{"formula": "orthorhombic VWO4", "sg": "Cmmm", "xc": "GGA-PBE", "total spin moment [μB/formula unit]": 2.19}
{"formula": "La2NiS", "sg": "C2/m", "xc": "r2SCAN+rVV10", "total spin moment [μB per formula unit]": 0.00}
{"formula": "SrCeTcN4", "sg": "P21/m", "xc": "r2SCAN meta-GGA", "total magnetic moment per formula unit [μB]": 0.00}
{"formula": "tetragonal Mn2As", "sg": "P4/nmm", "xc": "HSE06 hybrid DFT", "remark": "other calculations of this phase find no net moment", "total magnetic moment per formula unit [μB]": 8.84}
{"formula": "LiB3O5", "sg": "P212121", "xc": "r2SCAN meta-GGA", "net moment [μB/formula unit]": 0.00}
{"formula": "monoclinic Ir2SnSe3", "sg": "P21", "xc": "r2SCAN meta-GGA", "magnetic moment [μB per formula unit]": 0.00}
{"formula": "cubic Co3Fe", "sg": "Pm-3m", "xc": "GGA-PBEsol", "total spin moment per formula unit [μB]": 7.44}
{"formula": "orthorhombic SnZrSe4", "sg": "Imm2", "xc": "r2SCAN+rVV10", "total magnetic moment [μB/formula unit]": 0.00}
{"formula": "monoclinic GaAuBaSe3", "sg": "C2/m", "xc": "r2SCAN meta-GGA", "net magnetic moment [μB per formula unit]": 0.00}
{"formula": "Co2SiO4", "sg": "I-42m", "xc": "DFT-LDA", "remark": "another spin order may be lower", "total spin moment [μB/formula unit]": 6.00}
{"formula": "TiSn3Ge4O16", "sg": "P2", "xc": "r2SCAN meta-GGA", "total spin moment [μB per formula unit]": 0.00}
{"formula": "CrNb2Te2Se4", "sg": "P1", "xc": "r2SCAN+rVV10", "total spin moment per formula unit [μB]": 0.00}
{"formula": "monoclinic VCrO5", "sg": "Cm", "xc": "r2SCAN meta-GGA", "net magnetic moment [μB/formula unit]": 0.00}
{"formula": "monoclinic VBiO4", "sg": "C2", "xc": "GGA-PBE", "magnetic moment per formula unit [μB]": 0.00}
{"formula": "monoclinic GaBe2Hg2CuTe6", "sg": "P21", "xc": "r2SCAN+rVV10", "magnetic moment per formula unit [μB]": 0.00}
{"formula": "tetragonal AgPd6Gd", "sg": "P4/mmm", "xc": "r2SCAN meta-GGA", "remark": "the magnetic order is undecided", "total magnetic moment [μB per formula unit]": 0.00}
{"formula": "Gd4PtGa12", "sg": "Im-3m", "xc": "PBE+U", "magnetic moment [μB/formula unit]": 0.00}
{"formula": "orthorhombic IrRbO3", "sg": "Cmcm", "xc": "r2SCAN meta-GGA", "total magnetic moment per formula unit [Bohr magnetons]": 0.09}
{"formula": "cubic Laves phase Rh2Yb", "xc": "r2SCAN meta-GGA", "net magnetic moment [μB per formula unit]": 0.00}
{"formula": "CaCdCr2O6", "sg": "Pmc21", "xc": "r2SCAN meta-GGA", "remark": "another spin order may be lower", "total magnetic moment per formula unit [Bohr magnetons]": 4.0}
{"formula": "tetragonal IrLi4H4", "sg": "I4/m", "xc": "r2SCAN+rVV10", "total magnetic moment [μB/formula unit]": 0.00}
{"formula": "orthorhombic HgCl2", "sg": "Pnma", "xc": "r2SCAN+rVV10", "magnetic moment [μB per formula unit]": 0.00}
{"formula": "cubic FeNi3", "sg": "Fm-3m", "xc": "GGA-PBEsol", "remark": "another spin order may be lower", "magnetic moment [μB per formula unit]": 4.35}
{"formula": "trigonal Gd2GeBr2", "sg": "P-3m1", "xc": "r2SCAN+rVV10", "net magnetic moment [μB/formula unit]": 0.00}
{"formula": "triclinic Ni6Ir2Mn", "sg": "P-1", "xc": "HSE06 hybrid DFT", "remark": "not the ground state", "magnetic moment [μB/formula unit]": 9.69}
{"formula": "orthorhombic NiSO4", "sg": "Pnma", "xc": "r2SCAN+U", "total spin moment [μB/formula unit]": 0.00}
{"formula": "orthorhombic MnEuKO3", "sg": "Cmcm", "xc": "r2SCAN+U", "net magnetic moment [μB per formula unit]": 0.00}
{"formula": "La3TlN", "sg": "Pm-3m", "xc": "GGA-PBEsol", "net moment [μB/formula unit]": 0.00}
{"formula": "orthorhombic CrBaSe2", "sg": "Cmcm", "xc": "GGA-PBE", "magnetic moment [μB per formula unit]": 0.00}
{"formula": "rhombohedral Cr2Te3", "sg": "R-3", "xc": "AM05", "magnetic moment [μB per formula unit]": 6.04}
{"formula": "tetragonal ZnCuScEr", "sg": "P4/nmm", "xc": "GGA-PBEsol", "remark": "4f moments left out", "net moment [μB/formula unit]": 0.00}
{"formula": "trigonal CoHfAs2", "sg": "P-3m1", "xc": "r2SCAN meta-GGA", "magnetic moment per formula unit [μB]": 1.1}